DFT results

## RuAsP [Pmn21], holes
HSE06 + spin-orbit coupling results
(PF/τ)_max (300 K, abs(S) ≥ 100 μV/K): 15 ×10¹⁰ W/(m K² s)

## cubic K₂SiF₆, holes
r²SCAN + spin-orbit coupling results
remark: The holes are so heavy that they may hop rather than move in bands, which the calculation assumes
maximum S²σ/τ at 300 K: 18 ×10¹⁰ W/(m K² s)
maximum S²σ/τ at 600 K: 15 ×10¹⁰ W/(m K² s)
maximum S²σ/τ at 900 K: 12 ×10¹⁰ W/(m K² s)

## beta-AuSe [C2/m], electrons
r²SCAN + spin-orbit coupling results
remark: The undoped crystal's own electrons and holes change the coefficient by 10 μV/K or more up to 10²⁰ per cm³ at 300 K, up to 10²⁰ at 600 K and up to 10²⁰ at 900 K, and the second set's often at heavier doping and lower temperature too. Those values hang on the overlap, and on giving electrons and holes the same relaxation time. r2SCAN can close a real gap. HSE06 gives these bands a gap of 0.15 eV
maximum S²σ/τ at 300 K: 5.9 ×10¹⁰ W/(m K² s)
maximum S²σ/τ at 600 K: 16 ×10¹⁰ W/(m K² s)
maximum S²σ/τ at 900 K: 28 ×10¹⁰ W/(m K² s)

## orthorhombic NbRuP [Pnma], electrons
r²SCAN + spin-orbit coupling results
remark: The undoped crystal's own electrons and holes change the coefficient by 10 μV/K or more up to 10²¹ per cm³ at 300 K, up to 10²¹ at 600 K and up to 10²¹ at 900 K, and the second set's often at heavier doping and lower temperature too. Those values hang on the overlap, and on giving electrons and holes the same relaxation time. r2SCAN can close a real gap. HSE06 gives these bands no gap
maximum S²σ/τ at 300 K: 0.46 ×10¹⁰ W/(m K² s)
maximum S²σ/τ at 600 K: 2.1 ×10¹⁰ W/(m K² s)
maximum S²σ/τ at 900 K: 2.5 ×10¹⁰ W/(m K² s)

## tetragonal CuIn₂PSe₂ [I-4m2], holes
r²SCAN + spin-orbit coupling results
remark: The undoped crystal's own electrons and holes change the coefficient by 10 μV/K or more up to 10¹⁸ per cm³ at 300 K, up to 10¹⁹ at 600 K and up to 10²⁰ at 900 K, and the second set's often at heavier doping and lower temperature too. Those values, of which some even have their sign reversed, hang on the gap, and on giving electrons and holes the same relaxation time. r2SCAN usually makes a gap too narrow
maximum S²σ/τ at 600 K: 34 ×10¹⁰ W/(m K² s)
maximum S²σ/τ at 900 K: 55 ×10¹⁰ W/(m K² s)

## Bi2O3 [P63mc], electrons
r²SCAN + spin-orbit coupling results
maximum S²σ/τ at 300 K: 6.5 ×10¹⁰ W/(m K² s)
maximum S²σ/τ at 600 K: 18 ×10¹⁰ W/(m K² s)
maximum S²σ/τ at 900 K: 30 ×10¹⁰ W/(m K² s)

## rhombohedral RbAsF₆ [R-3], holes
r²SCAN + spin-orbit coupling results
remark: The holes are so heavy that they may hop rather than move in bands, which the calculation assumes
maximum S²σ/τ at 300 K: 6.1 ×10¹⁰ W/(m K² s)
maximum S²σ/τ at 600 K: 6.4 ×10¹⁰ W/(m K² s)
maximum S²σ/τ at 900 K: 5.7 ×10¹⁰ W/(m K² s)

## orthorhombic MgSeO₄ [Cmcm], electrons
HSE06 + spin-orbit coupling results
maximum S²σ/τ at 300 K: 3.0 ×10¹⁰ W/(m K² s)
maximum S²σ/τ at 600 K: 8.2 ×10¹⁰ W/(m K² s)
maximum S²σ/τ at 900 K: 15 ×10¹⁰ W/(m K² s)

## CsZn2HP2O8 [Cmce], electrons
HSE06 + spin-orbit coupling results
maximum S²σ/τ at 300 K: 2.9 ×10¹⁰ W/(m K² s)
maximum S²σ/τ at 600 K: 8.1 ×10¹⁰ W/(m K² s)
maximum S²σ/τ at 900 K: 14 ×10¹⁰ W/(m K² s)

## nevskite (BiSe), electrons
r²SCAN + spin-orbit coupling results
remark: The undoped crystal's own electrons and holes change the coefficient by 10 μV/K or more up to 10²⁰ per cm³ at 300 K, up to 10²⁰ at 600 K and up to 10²⁰ at 900 K, and the second set's often at heavier doping and lower temperature too. Those values hang on the overlap, and on giving electrons and holes the same relaxation time. r2SCAN can close a real gap. HSE06 gives these bands no gap
maximum S²σ/τ at 300 K: 5.9 ×10¹⁰ W/(m K² s)

## orthorhombic TiGeTe₄ [Cmc2₁], holes
HSE06 + spin-orbit coupling results
maximum S²σ/τ at 300 K: 5.8 ×10¹⁰ W/(m K² s)
maximum S²σ/τ at 600 K: 16 ×10¹⁰ W/(m K² s)
maximum S²σ/τ at 900 K: 25 ×10¹⁰ W/(m K² s)

## tetragonal YBi₂O₄Cl [P4/mmm], holes
HSE06 + spin-orbit coupling results
maximum S²σ/τ at 300 K: 9.6 ×10¹⁰ W/(m K² s)
maximum S²σ/τ at 600 K: 29 ×10¹⁰ W/(m K² s)
maximum S²σ/τ at 900 K: 46 ×10¹⁰ W/(m K² s)

## Mg5Se4S [Immm], holes
HSE06 + spin-orbit coupling results
maximum S²σ/τ at 300 K: 6.5 ×10¹⁰ W/(m K² s)
maximum S²σ/τ at 600 K: 21 ×10¹⁰ W/(m K² s)
maximum S²σ/τ at 900 K: 42 ×10¹⁰ W/(m K² s)

## orthorhombic Ag₂SnSe₂S [Cmc2₁], holes
r²SCAN + spin-orbit coupling results
remark: The undoped crystal's own electrons and holes change the coefficient by 10 μV/K or more up to 10¹⁸ per cm³ at 300 K, up to 10¹⁹ at 600 K and up to 10²⁰ at 900 K, and the second set's often at heavier doping and lower temperature too. Those values, of which some even have their sign reversed, hang on the gap, and on giving electrons and holes the same relaxation time. r2SCAN usually makes a gap too narrow. HSE06 gives these bands a gap of 0.80 eV
maximum S²σ/τ at 300 K: 9.5 ×10¹⁰ W/(m K² s)
maximum S²σ/τ at 600 K: 26 ×10¹⁰ W/(m K² s)
maximum S²σ/τ at 900 K: 39 ×10¹⁰ W/(m K² s)

## trigonal CaCO₃ [P321], electrons
HSE06 + spin-orbit coupling results
maximum S²σ/τ at 300 K: 6.1 ×10¹⁰ W/(m K² s)
maximum S²σ/τ at 600 K: 17 ×10¹⁰ W/(m K² s)
maximum S²σ/τ at 900 K: 24 ×10¹⁰ W/(m K² s)

## β-RhBi₂, holes
HSE06 + spin-orbit coupling results
maximum S²σ/τ at 300 K: 2.8 ×10¹⁰ W/(m K² s)
maximum S²σ/τ at 600 K: 7.7 ×10¹⁰ W/(m K² s)
maximum S²σ/τ at 900 K: 9.8 ×10¹⁰ W/(m K² s)

## hexagonal ordered Ba₀.₅Ca₀.₅As [P-62m], holes
r²SCAN + spin-orbit coupling results
remark: The undoped crystal's own electrons and holes change the coefficient by 10 μV/K or more up to 10¹⁹ per cm³ at 300 K, up to 10²⁰ at 600 K and up to 10²⁰ at 900 K, and the second set's often at heavier doping and lower temperature too. Those values, of which some even have their sign reversed, hang on the gap, and on giving electrons and holes the same relaxation time. r2SCAN usually makes a gap too narrow. HSE06 gives these bands a gap of 0.46 eV
maximum S²σ/τ at 300 K: 4.4 ×10¹⁰ W/(m K² s)
maximum S²σ/τ at 600 K: 13 ×10¹⁰ W/(m K² s)
maximum S²σ/τ at 900 K: 16 ×10¹⁰ W/(m K² s)

## monoclinic NH₄Ga(NH₃)F₄ [C2/m], electrons
HSE06 + spin-orbit coupling results
maximum S²σ/τ at 300 K: 3.0 ×10¹⁰ W/(m K² s)
maximum S²σ/τ at 600 K: 8.3 ×10¹⁰ W/(m K² s)
maximum S²σ/τ at 900 K: 15 ×10¹⁰ W/(m K² s)

## trigonal MgZnSeS [P3m1], holes
r²SCAN + spin-orbit coupling results
maximum S²σ/τ at 300 K: 5.8 ×10¹⁰ W/(m K² s)
maximum S²σ/τ at 600 K: 20 ×10¹⁰ W/(m K² s)
maximum S²σ/τ at 900 K: 38 ×10¹⁰ W/(m K² s)

## orthorhombic Y₂TiSnO₇ [Imma], holes
r²SCAN + spin-orbit coupling results
maximum S²σ/τ at 300 K: 24 ×10¹⁰ W/(m K² s)
maximum S²σ/τ at 600 K: 42 ×10¹⁰ W/(m K² s)
maximum S²σ/τ at 900 K: 48 ×10¹⁰ W/(m K² s)

## orthorhombic Ba₂ZnSb₂ [Ibam], electrons
HSE06 + spin-orbit coupling results
(PF/τ)_max (600 K, abs(S) ≥ 100 μV/K): 22 ×10¹⁰ W/(m K² s)

## triclinic Li₃VO₄·8H₂O [P1], electrons
r²SCAN + spin-orbit coupling results
remark: The electrons are so heavy that they may hop rather than move in bands, which the calculation assumes
maximum S²σ/τ at 300 K: 4.7 ×10¹⁰ W/(m K² s)
maximum S²σ/τ at 600 K: 3.3 ×10¹⁰ W/(m K² s)
maximum S²σ/τ at 900 K: 2.4 ×10¹⁰ W/(m K² s)

## AgAl(SO4)2 [C2/m], electrons
r²SCAN + spin-orbit coupling results
maximum S²σ/τ at 300 K: 3.2 ×10¹⁰ W/(m K² s)
maximum S²σ/τ at 600 K: 8.7 ×10¹⁰ W/(m K² s)
maximum S²σ/τ at 900 K: 15 ×10¹⁰ W/(m K² s)

## orthorhombic TlBr [Cmcm], holes
HSE06 + spin-orbit coupling results
(PF/τ)_max (300 K, abs(S) ≥ 100 μV/K): 5.2 ×10¹⁰ W/(m K² s)
(PF/τ)_max (600 K, abs(S) ≥ 100 μV/K): 19 ×10¹⁰ W/(m K² s)